V2O2BrCl (Pmm2, #25) by DFT-HSE06 -> computed least direct gap 3.01 eV